crystal; space group; method; result
Sr2BiNbO6; Pmm2; rVV10; "unit cell volume (10 atoms) 171.4 Å³; volume per atom 17.14 Å³"
KAg3CdC6N6; P312; r2SCAN meta-GGA; unit cell volume (17 atoms) 336.1 Å³
Ba3Ge2Bi; Pmc21; r2SCAN meta-GGA; "unit cell volume (Z = 2) 453.0 Å³; volume per atom 37.75 Å³"
Be3As2; I41/acd; r²SCAN+rVV10; unit cell volume (160 atoms) 2358 Å³
SiI4; I-42m; rVV10; "unit cell volume 415.9 Å³; number of atoms in the cell 10; volume per atom 41.59 Å³"
MnPtAgPb; P4/nmm; SevenNet-0 (machine-learned potential); "unit cell volume (Z = 2) 151.4 Å³; volume per atom 18.93 Å³"
TmNi4In; F-43m; r2SCAN meta-GGA; "unit cell volume 333.4 Å³; number of formula units Z 4"
K2Cd2Si2O7; P-31m; r2SCAN meta-GGA; "unit cell volume (Z = 1) 169.4 Å³; volume per atom 13.03 Å³"
RbAlSi; P-6m2; optB88-vdW; "unit cell volume (3 atoms) 91.74 Å³; volume per atom 30.58 Å³"
zinc blende CdSe; -; DFT (PBE); unit cell volume (8 atoms) 239.4 Å³
In2FBr; P4/mmm; DFT-LDA; unit cell volume (4 atoms) 109.0 Å³
ZrTiVMn3; R3m; r2SCAN meta-GGA; unit cell volume (hexagonal axes, Z = 3) 281.9 Å³
chalcopyrite CuInSe2; I-42d; MACE-MPA-0 (machine-learned potential); "unit cell volume 406.9 Å³; number of formula units Z 4"
Ba2CdS3; Cmc21; r²SCAN+rVV10; unit cell volume (Z = 4) 675.8 Å³
Ta2Mo8Ge3Si3; C2; PET-OMat-S (machine-learned potential); "unit cell volume 486.1 Å³; number of formula units Z 2"
Sr6S5Se; C2/m; PET-OMAD-S (machine-learned potential); "unit cell volume (Z = 2) 650.5 Å³; volume per atom 27.10 Å³"